formula  space group  case  theory  result
trigonal YScInN₃  P3m1  -  PBEsol on HSE06 bands with spin–orbit coupling  300 K electron mobility averaged over x, y and z 179.2 cm2/V·s; μn (⊥ c, T = 300 K) 187.5 cm2/V·s; μe,∥c (300 K) 162.6 cm2/V·s; average in-plane electron mobility at 300 K (strain plane) 187.5 cm2/V·s; electron mobility μ⊥ (perpendicular to the strained plane, T = 300 K) 162.6 cm2/V·s; μh (300 K, directional average) 120.3 cm2/V·s
tetragonal InAl₂P₂As  I4̄m2  (110)-plane biaxial strain: -1.5%  PBEsol on HSE06 bands with spin–orbit coupling  300 K electron mobility averaged over x, y and z 410.6 cm2/V·s; average in-plane electron mobility at 300 K (strain plane) 352.2 cm2/V·s; electron mobility μ⊥ (perpendicular to the strained plane, T = 300 K) 527.5 cm2/V·s; μh (300 K, directional average) 311.2 cm2/V·s; average μh in the strain plane at 300 K 340.8 cm2/V·s; out-of-plane hole mobility at 300 K (normal to the strain plane) 252.0 cm2/V·s